First-principles data

[HSE06] OsSSi (space group Pmn2_1): theoretical min. direct gap = 1.76 eV
[r²SCAN] AlCaO2 (space group Pbam): density = 3.12 g/cm^3, energy relative to the most stable decomposition products = 144 meV/atom, E_coh = 5.72 eV/atom